C₁₂H₂₄Cl₂N₄NiO₁₈Sr₂ (space group P1̄, triclinic) by r2SCAN+U+rVV10 -> average net Bader charge per Sr atom 1.72 e, average net Bader charge per Ni atom 1.35 e, average net Bader charge per C atom 0.99 e, average net Bader charge per O atom -1.26 e, average net Bader charge per N atom -1.30 e, average net Bader charge per H atom 0.53 e